Mo$_{3}$Te$_{3}$S(10$\bar{1}$1) (space group R$\bar{3}$)
functional: DFT (r2SCAN)
adsorption energy of whole H2O in r2SCAN: -0.81 eV

Hf$_{3}$Ge$_{2}$ (space group P4/mbm), Pt$_{\mathrm{Ge}}$, 1-in-12 replacement
functional: DFT-PBEsol
density of states within about 0.4 eV of the Fermi level: 0.698 states/eV per atom

cubic LiTl(110)/tetragonal ZrH$_{2}$(101) junction
functional: r2SCAN+rVV10
work of separation: 1.31 J/m²
shortest distance across: 1.94 Å
contact potential: -0.26 eV

Cs$_{4}$Rb$_{3}$NaCl$_{8}$ (space group R$\bar{3}$m)
functional: r2SCAN+rVV10
computed band gap: 5.32 eV

Sn$_{4}$Zn$_{4}$Te$_{3}$Se$_{5}$ (space group Cmm2)
functional: r2SCAN+rVV10
lattice constant a: 8.597 Å
lattice constant b: 8.702 Å
lattice constant c: 12.12 Å
density: 5.545 g/cm³
mean distance to the nearest neighbour: 2.683 Å

Ba$_{2}$In$_{2}$SnBi$_{4}$ (space group C2/m)
functional: r2SCAN+rVV10
reflectance (450 nm): 52 %
reflectance (550 nm): 56 %
reflectance (633 nm): 55 %
reflectance (650 nm): 55 %

Cs$_{2}$NiBrCl$_{5}$ (space group I4mm), -1.2% biaxial strain parallel to (001)
functional: hybrid DFT (HSE06)
volume: 31.4 Å³/atom

Mo$_{4}$GaTe$_{4}$Se$_{4}$ (space group F$\bar{4}$3m), +0.75% biaxial strain parallel to (001)
functional: DFT-PBEsol
remark: doubtful: the smearing may have much effect on the result
net moment: 0.06 μB/atom

non-crystalline Ti$_{0.51}$Al$_{0.26}$Nb$_{0.18}$Zr$_{0.05}$O$_{1.96}$
functional: r2SCAN+rVV10
remark: a learned potential made the glass
density: 4.034 g/cm³
Young's modulus: 129.615 GPa
mean coordination of the cations: 5.500
mean bond length: 1.937 Å
formation energy: -3.201 eV/atom

Rb$_{2}$NpPu$_{2}$Se$_{6}$ (space group C2/m)
functional: r2SCAN+rVV10
energy above hull: 9 meV/atom
cohesive energy: 4.51 eV/atom
density: 6.10 g/cm³
formation energy with spin-orbit coupling: -1.734 eV/atom

W$_{2}$TeSe$_{2}$S (space group P3m1)
functional: r2SCAN+rVV10
electrons per atom (filled shells, W 5d): 5.0
band centre from the valence band top (filled shells, W 5d): -3.45 eV
electrons per atom (filled shells, Te 5s): 1.8
band centre from the valence band top (filled shells, Te 5s): -11.46 eV
electrons per atom (filled shells, Te 5p): 4.1
band centre from the valence band top (filled shells, Te 5p): -3.48 eV

LaPd2Pt3 (space group P6/mmm)
functional: DFT (r2SCAN)
width of hyperbolic range: 0.00 eV
mean interband ε2 from 800 to 2500 nm: 33

MgCdSe$_{2}$ (space group I$\bar{4}$2d)
functional: DFT (r2SCAN)
volume: 27.5 Å³/atom

Y(SeO$_{3}$)F (space group P$\bar{1}$)
functional: DFT (r2SCAN)
elastic constant (C24): -15.1 GPa
elastic constant (C25): -2.2 GPa
elastic constant (C26): -20.3 GPa
elastic constant (C34): -21.7 GPa
elastic constant (C35): -20.0 GPa
elastic constant (C36): -0.8 GPa

Fe$_{2}$AsSe$_{3}$ (space group Pm)
functional: DFT (r2SCAN)
states at the Fermi level per eV per atom of its element (Fe 3d): 0.093
states at the Fermi level per eV per atom of its element (As 4s): 0.001
states at the Fermi level per eV per atom of its element (As 4p): 0.042
states at the Fermi level per eV per atom of its element (Se 4p): 0.045

MgScTiCSn (space group Pmmm), +0.75% [010] uniaxial strain
functional: DFT (r2SCAN)
lowest optical phonon at the zone centre (negative if imaginary): 124.2 cm⁻¹

VPd$_{3}$ (space group P6$_{3}$/mmc)
functional: DFT (r2SCAN)
mean Bader charge (V): 1.28 e
mean Bader charge (Pd): -0.43 e

InAl2SnSe6 (space group C2/c)
functional: r2SCAN+rVV10
quadrupole coupling size (Al): 2.42 MHz
highest NQR line (Al): 0.656 MHz
field gradient Vzz (Sn): -3.09 ×10²¹ V/m²
field gradient's asymmetry (Sn): 0.16

SiGe (space group P2$_{1}$)
functional: DFT-PBEsol
remark: doubtful
mean electronic relative permittivity: 28.93
long-wavelength refractive index (mean over directions): 5.379

Ba$_{2}$Sr$_{2}$Bi$_{2}$S (space group I4/mmm)
functional: r2SCAN+rVV10
mean Bader basin volume (Ba): 34.3 Å³
mean Bader basin volume (Sr): 20.6 Å³
mean Bader basin volume (Bi): 68.9 Å³
mean Bader basin volume (S): 30.5 Å³

SrBi$_{2}$IrO$_{6}$ (space group P2$_{1}$/c)
functional: DFT (r2SCAN)
hole mass (at 11° from c): 1.8 m_e
hole mass (along b): 2.3 m_e
hole mass (at 11° from the normal to the bc plane): 9.2 m_e

fluorite-type SrBr$_{2}$
functional: AM05
computed band gap: 4.20 eV

NdAuSb (space group P6$_{3}$/mmc)
functional: DFT (r2SCAN)
states at the Fermi level: 0.047 per eV per atom

U(P$_{2}$S$_{6}$)$_{2}$(101) (space group I4$_{1}$/a), terminated by 2 S, with S and P beneath
functional: r2SCAN+rVV10
computed gap at face: 0.83 eV